First-principles data

[r²SCAN] tetragonal tantalum silicide (Ta2Si) in I4/mcm, #140: cell volume per atom = 16.0 Å^3/atom